## D4 silver antimony telluride(110) surface
r2SCAN results
surface energy σ: 0.29 J/m2

## RhPdO₂ delafossite
r2SCAN results
average volume per atom: 12.0 Å3/atom

## mercury(II) molybdate (C2/c), T/K = 600
r2SCAN results
Λ_median of heat-carrying phonons: 7.9 nm
median speed of heat-carrying phonons: 2.0 km s⁻¹
median relaxation time of heat-carrying phonons: 4.2 ps

## MgCrVP₂O₁₀H₂ (P1̄)
r2SCAN+U results
maximum spin moment within an atomic sphere: 2.45 μB

## Nb₅Ta₄Hf (P4/mmm)
r2SCAN results
stiffness matrix element C11: 251 GPa
stiffness matrix element C12: 130 GPa
stiffness matrix element C13: 139 GPa
stiffness matrix element C33: 234 GPa
stiffness matrix element C44: 39.4 GPa
stiffness matrix element C66: 41.5 GPa

## C₁₂H₁₀Br₂CdN₄S₂ (C2/c)
r2SCAN+rVV10 results
stiffness matrix element C11: 40.2 GPa
stiffness matrix element C12: 12.0 GPa
stiffness matrix element C13: 11.5 GPa
stiffness matrix element C22: 74.5 GPa
stiffness matrix element C23: 14.5 GPa
stiffness matrix element C33: 22.6 GPa

## Pu₃CoRb₂O₁₂ (R3̄m)
r2SCAN shifted to the HSE06 gap results
static refractive index n(0): 2.29
ion-clamped dielectric constant: 5.24
index of refraction n for 589 nm light: 2.48
zero-frequency electronic birefringence Δn(0): 0.124
birefringence at 589 nm: 0.166
direct absorption onset at α = 1 μm⁻¹: 2.52 eV

## Au₃Pd₄Mg (I4/mmm)
r2SCAN results
stiffness matrix element C11: 192 GPa
stiffness matrix element C12: 123 GPa
stiffness matrix element C13: 143 GPa
stiffness matrix element C33: 191 GPa
stiffness matrix element C44: 75.6 GPa
stiffness matrix element C66: 51.2 GPa

## MnIr₁₋ₓGaₓ (x = 0.75) (P4/mmm), configurationally random alloy
r2SCAN results
mean absolute spin magnetic moment within Mn atomic spheres: 3.64 μB

## NiCuO₂ (Cmmm), carriers: holes
HSE06 results
remark: without spin-orbit coupling
smallest HSE06-calculated vertical energy distance from the hole band to the next band near the VB edge: 1.37 eV

## MoNb₂(001) surface (I4/mmm), 4.9 Å slab
r2SCAN results
average DOS within approximately ±0.2 eV of the Fermi level: 0.725 states/eV per atom

## PtNbGe (P6₃mc), lattice fixed to that of ZrPtGe
r2SCAN results
average DOS within approximately ±0.2 eV of the Fermi level: 1.067 states/eV per atom
unscreened plasma energy averaged over polarisation directions: 2.969 eV
basal-plane Drude plasma energy ħω_p: 2.152 eV
Drude plasma frequency for light polarized along c: 4.144 eV
orientationally averaged ρλ figure of merit: 14.32 10⁻¹⁶ Ω m²
ab-plane ρ × λ: 23.44 10⁻¹⁶ Ω m²

## CrAgBaTe₃ (P2₁/m)
r2SCAN+rVV10 results
ratio of bulk modulus to shear modulus: 2.08
vl: 3.22 km s⁻¹
shear wave velocity: 1.74 km s⁻¹
vm: 1.95 km s⁻¹
ΘD: 189 K
minimum lattice thermal conductivity: 0.40 W/(m K)

## BaZnGaF7 (P21/c)
HSE06 results
calculated smallest direct band-gap energy Eg,dir: 7.42 eV
calculated Eg (with SOC): 7.40 eV

## tetragonal BaCu₂O₂(001)/cubic InP(100) junction
r2SCAN+rVV10 with HSE06 band edges results
valence band offset ΔEv (positive if lower in InP): -0.170 eV
conduction band offset ΔEc (positive if lower in InP): 1.03 eV

## ZnRh₂YCa (Imm2)
r2SCAN results
DOS(EF): 0.44 per eV per atom

## TaTi₃O₈(001) surface (P2), terminated by 2 O over Ta, from the bulk band edges
HSE06 results
valence band maximum below the vacuum level: 4.16 eV

## β-silicon nitride, Al_{Si}–V_{N} pair
r2SCAN results
remark: at or just beyond a band edge in HSE06
(2-/3-) charge transition level above the VBM: 5.44 eV

## NiIr2Te4 (Fd-3m)
r2SCAN results
real part of the dielectric function at 633 nm: 8.4
imaginary part of the dielectric constant at a wavelength of 633 nm: 15

## Al₂GaAg₂ (R3̄m)
r2SCAN results
imaginary dielectric function ε2 (interband only) at 0.5 eV: 125
imaginary dielectric function ε2 (interband only) at 0.75 eV: 101
imaginary dielectric function ε2 (interband only) at 1 eV: 64
imaginary dielectric function ε2 (interband only) at 1.25 eV: 56
imaginary dielectric function ε2 (interband only) at 1.5 eV: 43
imaginary dielectric function ε2 (interband only) at 2 eV: 30

## Mn₂Sb₃O₅I₃ (P1̄)
HSE06 results
magnitude of the largest Mn magnetic moment within atomic spheres: 4.21 μB

## GaCdON (Pca2₁)
r2SCAN results
avg. on-site spring constant k of Cd: 143 N/m
avg. on-site spring constant k of Ga: 301 N/m
avg. on-site spring constant k of O: 167 N/m
avg. on-site spring constant k of N: 292 N/m

## Sc4CSe3 (I4/mmm)
r2SCAN results
EFG Vzz (C): -2.76 ×10²¹ V/m²
C-site field-gradient asymmetry parameter: 0.00

## a-Y₂O₃, Mo_{Y} center, site-averaged, EF at the VBM, referenced to bcc Mo and hcp Y
r2SCAN results
remark: the same calculation in HSE06 failed its lab check; a learned potential made the glass
E_f (q = +3): -0.33 eV
E_f (q = +2): 1.15 eV
E_f (q = +1): 3.23 eV
E_f (q = 0): 5.76 eV
E_f (q = -1): 9.28 eV

## GaZn₃Mg₄Ba₂ (P4̄m2)
r2SCAN results
resistivity–mean free path product along the worst axis: 45.6 ×10⁻¹⁶ Ω m²
transport spin polarization: 0.0 %

## CuSbAs2 (I-42d)
PBEsol results
average volume per atom: 23.8 Å3/atom

## PtAgNaBr₆ (P312)
r2SCAN+rVV10 results
remark: doubtful
hole effective mass mh* harmonically averaged over directions: 1.411 m₀

## IrCeSr₂O₆ (P2₁/c)
r2SCAN results
ratio of bulk modulus to shear modulus: 2.82
vl: 5.60 km s⁻¹
shear wave velocity: 2.75 km s⁻¹
vm: 3.09 km s⁻¹
ΘD: 381 K
minimum lattice thermal conductivity: 1.1 W/(m K)

## Cd₂Si₂AsP₃ (C2), lattice fixed to that of Cd₂Ge₂AsP₃
PBEsol results
remark: without LO-TO splitting
top zone-centre optical mode: 432 cm-1

## IrMgAs (Pnma)
r2SCAN results
E_f: -0.47 eV per atom

## AlNiCoZr (F4̄3m)
r2SCAN+SOC results
spin magnetization: 0.41 T

## VSnSrF₆ (P3̄1c)
r2SCAN+U results
average volume per atom: 15.9 Å3/atom